Calculated properties

Ag1 C1 K1 O3 (No. 54)
functional: DFT (r2SCAN)
electron density of states mass: 2.3 m_e
effective density of conduction states at 300 K: 8.6e+19 per cm³
distance to the next conduction band: 0.47 eV
hole mass: 4.4 m_e
hole density of states mass: 7.4 m_e
effective density of valence states at 300 K: 5.1e+20 per cm³

Cd1 Mg1 O4 Pd1 (No. 74)
functional: DFT (r2SCAN)
electron density of states mass: 0.75 m_e
effective density of conduction states at 300 K: 1.6e+19 per cm³
distance to the next conduction band: 0.14 eV
hole mass: 2.2 m_e
hole density of states mass: 7.4 m_e
effective density of valence states at 300 K: 5e+20 per cm³

Dy2 Li2 S6 Zr1 (No. 12)
functional: DFT (r2SCAN)
electron density of states mass: 1.5 m_e
effective density of conduction states at 300 K: 4.6e+19 per cm³
distance to the next conduction band: 0.28 eV
hole mass: 1.0 m_e
hole density of states mass: 2.8 m_e
effective density of valence states at 300 K: 1.2e+20 per cm³

F6 Fr2 In1 Tl1 (No. 225)
functional: DFT (r2SCAN)
electron density of states mass: 2.9 m_e
effective density of conduction states at 300 K: 1.2e+20 per cm³
distance to the next conduction band: 1.28 eV
hole mass: 1.3 m_e
hole density of states mass: 3.4 m_e
effective density of valence states at 300 K: 1.6e+20 per cm³

Ho3 S8 Tl3 U1 (No. 166)
functional: r2SCAN+rVV10
electron density of states mass: 8.7 m_e
effective density of conduction states at 300 K: 6.4e+20 per cm³
distance to the next conduction band of its spin: 0.19 eV
hole mass: 9.8 m_e
hole density of states mass: 5.2 m_e
effective density of valence states at 300 K: 3e+20 per cm³

beta-ZrF4
functional: DFT (r2SCAN)
electron density of states mass: 1.4 m_e
effective density of conduction states at 300 K: 4.1e+19 per cm³
distance to the next conduction band: 0.81 eV
hole mass: 6.4 m_e
hole density of states mass: 8.6 m_e
effective density of valence states at 300 K: 6.3e+20 per cm³

K2TmSbTe4 (P2/m)
functional: r2SCAN+rVV10
electron density of states mass: 0.32 m_e
effective density of conduction states at 300 K: 4.5e+18 per cm³
distance to the next conduction band: 0.66 eV
hole mass: 0.93 m_e
hole density of states mass: 3.2 m_e
effective density of valence states at 300 K: 1.4e+20 per cm³

C10H11ClN2O2S (P-1)
functional: r2SCAN+rVV10
electron density of states mass: 11 m_e
effective density of conduction states at 300 K: 8.6e+20 per cm³
distance to the next conduction band: 0.00 eV
hole mass: 8.4 m_e
hole density of states mass: 9.1 m_e
effective density of valence states at 300 K: 6.9e+20 per cm³

Ba2 Bi1 O6 Sb1 (No. 12)
functional: DFT (r2SCAN)
electron density of states mass: 0.48 m_e
effective density of conduction states at 300 K: 8.3e+18 per cm³
distance to the next conduction band: 2.26 eV
hole mass: 0.79 m_e
hole density of states mass: 2.1 m_e
effective density of valence states at 300 K: 7.7e+19 per cm³

Cr1 O8 P2 V1 (No. 1)
functional: r2SCAN+U
electron density of states mass: 8.0 m_e
effective density of conduction states at 300 K: 5.6e+20 per cm³
distance to the next conduction band of its spin: 0.05 eV
distance to the conduction bottom of the other spin: 0.09 eV
hole mass: 26 m_e
hole density of states mass: 10 m_e

Fr1 Ga9 K2 (No. 119)
functional: DFT (r2SCAN)
electron density of states mass: 0.76 m_e
effective density of conduction states at 300 K: 1.7e+19 per cm³
distance to the next conduction band: 0.61 eV
hole mass: 0.26 m_e
hole density of states mass: 2.5 m_e
effective density of valence states at 300 K: 1e+20 per cm³

Cs3 Nd1 Sm2 Te6 (No. 12)
functional: r2SCAN+rVV10
electron density of states mass: 1.2 m_e
effective density of conduction states at 300 K: 3.3e+19 per cm³
distance to the next conduction band: 0.27 eV
hole mass: 0.54 m_e
hole density of states mass: 1.1 m_e
effective density of valence states at 300 K: 2.9e+19 per cm³